Simulation summary

Q: What does r²SCAN give for Li<sub>4</sub>PbPdO<sub>6</sub> in C2?
A: The zz component of the Pb electric-field-gradient tensor in its principal axis system is 10.8 ×10²¹ V/m² and the Pb-site field-gradient asymmetry parameter is 0.19.

Q: What does PET-MAD corrected by r²SCAN, by classical dynamics at 300 K give for NiB in Cmcm (temperature: 1600)?
A: The linear thermal expansion coefficient at 300 K from molecular dynamics with a DFT-corrected potential is 12.3 ppm/°C.

Task: estimate the HSE06 result for LaHfCu<sub>2</sub> in P4/mmm.
Answer: lowest optical-branch frequency at the BZ center (negative for an imaginary mode) 63.13 cm^-1

Task: estimate the r²SCAN result for Ir3Au in R-3m (+2% biaxial strain in the (0001) plane) (remark: without LO-TO splitting).
Answer: maximum zone-center phonon frequency (no LO-TO splitting) 200 cm^-1